Task: estimate the r²SCAN result for the tungsten tantalum vanadium carbide WTa2VC3 in R3m, No. 160.
Answer: unit-cell volume (hexagonal axes, Z = 3) 240.0 Å³

Task: estimate the r²SCAN result for the lithium americium selenide LiAmSe2 in R-3m, No. 166.
Answer: unit cell volume (hexagonal axes, 12 atoms) 290.2 Å³

Q: What does r2SCAN+U give for Ac4FeGa3O12 in R-3c?
A: The unit cell volume (hexagonal axes) is 1492 Å³, the number of atoms in the cell is 120 and the volume per atom is 12.43 Å³.

Task: estimate the PET-OMat-S (machine-learned potential) result for B1 RbI.
Answer: unit cell volume (Z = 4) 420.7 Å³

Q: What does GGA-PBEsol give for the mercury oxide HgO2 in Pa-3, No. 205?
A: The volume of the conventional unit cell (12 atoms) is 165.2 Å³.

Task: estimate the HSE result for KBeB2N3 in Cmcm, No. 63.
Answer: unit cell volume 369.3 Å³ and number of atoms in the cell 28

Task: estimate the GGA-PBEsol result for AgAu intermetallic in R-3m, No. 166.
Answer: unit cell volume (hexagonal axes) 100.6 Å³, number of formula units Z 3 and volume per atom 16.77 Å³

Q: What does GGA-PBEsol give for B2 CdAg?
A: The unit cell volume is 36.16 Å³ and the number of formula units Z is 1.

Task: estimate the r2SCAN+D3(BJ) result for SbGaCl6 in C2, No. 5.
Answer: unit cell volume (Z = 2) 419.3 Å³

Q: What does r²SCAN give for CoCu11 intermetallic in C2/m, No. 12?
A: The cell volume is 275.3 Å³ and the number of formula units Z is 2.

Task: estimate the PET-MAD-S 1.6 (machine-learned potential) result for pyrite-type MgF2.
Answer: volume of the unit cell 119.2 Å³, number of formula units Z 4 and volume per atom 9.930 Å³

Task: estimate the EAM (force field) result for D022 TaAl3.
Answer: conventional cell volume (8 atoms) 134.7 Å³

Q: What does r²SCAN give for Cu3Au-type ScIr3?
A: The unit cell volume (4 atoms) is 60.12 Å³.

Q: What does HSE06+D3 give for fluorite CdF2?
A: The volume of the conventional unit cell (Z = 4) is 155.5 Å³.

Task: estimate the rev-vdW-DF2 result for ordered TiS0.25Se1.75 in P3m1, No. 156.
Answer: unit cell volume (12 atoms) 257.8 Å³

Task: estimate the r²SCAN result for the thallium silver copper telluride Tl2AgCuTe4 in I-4, No. 82.
Answer: cell volume 533.8 Å³ and number of formula units Z 2

Task: estimate the r²SCAN result for the calcium hafnium oxide Ca4Hf4O11 in Pm, No. 6.
Answer: unit cell volume (19 atoms) 254.2 Å³

Task: estimate the r2SCAN+rVV10 result for Ti4ZnBi2 intermetallic in I4/mcm, No. 140.
Answer: unit-cell volume 557.5 Å³ and number of formula units Z 4

Task: estimate the PET-MAD-S 1.6 (machine-learned potential) result for the ruthenium tungsten nitride RuWN in P4/nmm, No. 129.
Answer: unit cell volume (6 atoms) 68.89 Å³

Q: What does r²SCAN give for Mg5Tl2 intermetallic in Ibam, No. 72?
A: The cell volume is 642.6 Å³ and the number of atoms in the cell is 28.

Task: estimate the r²SCAN result for In2PSb in Amm2.
Answer: unit-cell volume 608.3 Å³, number of atoms in the cell 24 and volume per atom 25.35 Å³

Task: estimate the r²SCAN result for zinc-blende AlN.
Answer: cell volume (Z = 4) 83.28 Å³

Q: What does r²SCAN give for the barium cadmium oxide Ba3Cd4O7 in C2/m, No. 12?
A: The unit cell volume (Z = 2) is 462.6 Å³.

Q: What does GGA-PBEsol give for KPbAs in P63/mmc?
A: The unit cell volume (Z = 2) is 203.3 Å³.

Task: estimate the r²SCAN result for Ca2RhIr2 intermetallic in Immm, No. 71.
Answer: cell volume V (Z = 2) 205.8 Å³ and volume per atom 20.58 Å³

Q: What does HSE give for LiAlSnPbO6 in R3?
A: The unit cell volume (hexagonal axes) is 332.1 Å³, the number of atoms in the cell is 30 and the volume per atom is 11.07 Å³.

Q: What does r²SCAN give for the lanthanum beryllium phosphide LaBe2P2 in I4/mmm, No. 139?
A: The unit cell volume is 160.9 Å³ and the number of formula units Z is 2.

Task: estimate the GGA-PBE result for the lithium cobalt tin oxide LiCo2SnO6 in C2/m, No. 12.
Answer: unit cell volume 238.4 Å³ and number of formula units Z 2

Task: estimate the GGA-PBEsol result for Al4SSe5 in C2/m, No. 12.
Answer: cell volume V 405.6 Å³ and number of formula units Z 2

Q: What does r2SCAN+rVV10 give for the cobalt nickel platinum selenide CoNiPt2Se8 in P1, No. 1?
A: The volume of the conventional unit cell is 464.0 Å³, the number of atoms in the cell is 24 and the volume per atom is 19.33 Å³.

Q: What does r2SCAN+rVV10 give for the rubidium palladium bromide Rb2PdBr5 in P4/mmm, No. 123?
A: The volume of the conventional unit cell (8 atoms) is 272.0 Å³.

Q: What does r²SCAN give for TbSeS in P2_1/c, No. 14?
A: The cell volume V is 260.0 Å³ and the number of formula units Z is 4.